Computed values

Compound	Space group	Case	Functional	Workfunction [eV]
PrO	Fm-3m	(110) surface, ending in half a plane of PrO over PrO	DFT-r2SCAN	2.42